Calculated properties

C on O's site in LiNbO2 in P63/mmc (in the growth that favours it most) was studied in r²SCAN with HSE06 band edges, where its formation energy with the Fermi level at midgap equals 1.75 eV.

Hg3MgS4 in P-43m was studied in r2SCAN, where its mass density equals 6.23 g/cc, its decomposition energy ΔE_d (compound minus competing phases) equals 39 meV/atom and its cohesive energy E_c equals 2.43 eV/atom.

The (110) facet of RhCr3N in Pm-3m (half a plane of Cr termination above CrRhN) was studied in r2SCAN, where its m_loc of the uppermost Cr sites equals 2.80 μ_B.

Within r²SCAN with HSE06 band edges, Cr incorporated on the In sublattice (CrIn) in In2C3N6 in R-3c (remark: further charges may be stable) is found to have a charge-state transition level (+/0) referenced to the VBM of 0.61 eV and a charge-state transition level (+/0) under the CBM of 2.75 eV.

Fe3Al (triiron aluminide) in Pm-3n was studied in r2SCAN, where its interband part of Im ε(ω) at a photon energy of 0.5 eV equals 74, its interband part of Im ε(ω) at a photon energy of 0.75 eV equals 39, its interband part of Im ε(ω) at a photon energy of 1 eV equals 24, its interband part of Im ε(ω) at a photon energy of 1.25 eV equals 25, its interband part of Im ε(ω) at a photon energy of 1.5 eV equals 27 and its interband part of Im ε(ω) at a photon energy of 2 eV equals 21.

Ga7P3As4 in R3m was studied in r2SCAN, where its lattice parameter a equals 3.941 Å, its c-axis length equals 67.60 Å, its mass density equals 4.825 g/cc and its mean nearest-neighbor separation equals 2.398 Å.

The (101) facet of ZnTb2S4 in Pnma was studied in r2SCAN, where its E_surf equals 0.68 J m-2.

Rh2Ni15La2 in R-3m was studied in r2SCAN, where its computed VBM–CBM gap equals 0.00 eV.

V2ScO4 in P3_121 was studied in r2SCAN, where its heat of formation equals -2.93 eV/atom.

CuAg9 in Cmmm was studied in r2SCAN, where its mean Bader atomic volume of copper equals 13.4 Å^3 and its mean Bader atomic volume of silver equals 17.1 Å^3.

Within DD-r²SCANH, AgS2TaO7 in Cmcm is found to have a computed VBM–CBM gap of 4.48 eV.

Within r2SCAN, silinaite (NaLiSi2O5·2H2O) (remark: without LO-TO splitting) is found to have a highest phonon wavenumber at q = 0 (without LO–TO splitting) of 3612 cm⁻¹.